Compound & Functional & Result \\
\hline
H$_2$O bound to the (001) face of LiF strained by +2% & VASP (PBE-D3) & E$_{binding}$ 0.323 eV \\
three-coordinated vacancy in the HfO$_2$ layer of a HfO$_2$ (5 nm)/SiO$_2$ (3.34 nm) stack & VASP (PBEsol, Makov-Payne) & E$_{binding}$ 0.000 eV; memory window 4.29 V; log₁₀(retention time/s) 7.54; base-10 logarithm of the erase time t$_{erase}$ in s -0.566 \\